[r²SCAN] SrAu2In5 (Immm): energy above the hull (EAH) = 43 meV/atom, cohesive energy of the solid = 3.01 eV atom⁻¹, density of states at the Fermi level = 0.34 per eV per atom, bare Sommerfeld coefficient = 6.40 mJ/(mol K²), mass density = 8.83 g/cm^3, formation energy with SOC = -0.438 eV atom⁻¹
[r²SCAN] CuAu12Zn3 (P4/mmm, no. 123): energy above the hull (EAH) = 22 meV/atom, cohesive energy of the solid = 3.18 eV atom⁻¹, density of states at the Fermi level = 0.31 per eV per atom, bare Sommerfeld coefficient = 11.5 mJ/(mol K²), mass density = 16.48 g/cm^3, formation energy with SOC = -0.108 eV atom⁻¹
[r²SCAN] LaRuGe2 (Pnma, no. 62): energy above the hull (EAH) = 39 meV/atom, cohesive energy of the solid = 5.21 eV atom⁻¹, density of states at the Fermi level = 0.48 per eV per atom, bare Sommerfeld coefficient = 4.52 mJ/(mol K²), mass density = 7.78 g/cm^3
[r²SCAN] Y3Ni2Zn4 (C2/m, no. 12): energy above the hull (EAH) = 45 meV/atom, cohesive energy of the solid = 3.46 eV atom⁻¹, density of states at the Fermi level = 0.75 per eV per atom, bare Sommerfeld coefficient = 15.84 mJ/(mol K²), mass density = 6.32 g/cm^3
[r²SCAN] Ca3Ni4Ga7 (C2/m, no. 12): energy above the hull (EAH) = 87 meV/atom, cohesive energy of the solid = 3.64 eV atom⁻¹, density of states at the Fermi level = 0.43 per eV per atom, bare Sommerfeld coefficient = 14.1 mJ/(mol K²), mass density = 5.97 g/cm^3
[r²SCAN] CaNi2Ga2B (P4/mmm): energy above the hull (EAH) = 88 meV/atom, cohesive energy of the solid = 4.28 eV atom⁻¹, density of states at the Fermi level = 0.34 per eV per atom, bare Sommerfeld coefficient = 4.86 mJ/(mol K²), mass density = 5.91 g/cm^3
[r²SCAN] V6PdPt (Pm-3, no. 200): energy above the hull (EAH) = 27 meV/atom, cohesive energy of the solid = 5.05 eV atom⁻¹, density of states at the Fermi level = 0.98 per eV per atom, bare Sommerfeld coefficient = 18.40 mJ/(mol K²), mass density = 9.14 g/cm^3, formation energy with SOC = -0.331 eV atom⁻¹
[r²SCAN] Mg14ZnAl (P4/mmm, no. 123): energy above the hull (EAH) = 33 meV/atom, cohesive energy of the solid = 1.80 eV atom⁻¹, density of states at the Fermi level = 0.36 per eV per atom, bare Sommerfeld coefficient = 13.4 mJ/(mol K²), mass density = 2.09 g/cm^3
[r²SCAN] Ni3Pt2Cu3 (Pmmm, no. 47): energy above the hull (EAH) = 51 meV/atom, cohesive energy of the solid = 4.70 eV atom⁻¹, density of states at the Fermi level = 0.74 per eV per atom, bare Sommerfeld coefficient = 13.92 mJ/(mol K²), mass density = 12.89 g/cm^3, formation energy with SOC = -0.067 eV atom⁻¹
[r²SCAN] Ti3NiRh2Ga3 (P-62m): energy above the hull (EAH) = 0.0 meV/atom, cohesive energy of the solid = 4.98 eV atom⁻¹, density of states at the Fermi level = 0.21 per eV per atom, bare Sommerfeld coefficient = 4.50 mJ/(mol K²), mass density = 7.89 g/cm^3
[r²SCAN] ZrTi2Fe4As4 (Pm, no. 6): energy above the hull (EAH) = 65 meV/atom, cohesive energy of the solid = 4.70 eV atom⁻¹, density of states at the Fermi level = 0.40 per eV per atom, bare Sommerfeld coefficient = 10.4 mJ/(mol K²), mass density = 6.80 g/cm^3
[r²SCAN] CeEuPt2Ge4 (Amm2, no. 38): energy above the hull (EAH) = 2 meV/atom, cohesive energy of the solid = 5.03 eV atom⁻¹, density of states at the Fermi level = 0.59 per eV per atom, bare Sommerfeld coefficient = 11.04 mJ/(mol K²), mass density = 9.71 g/cm^3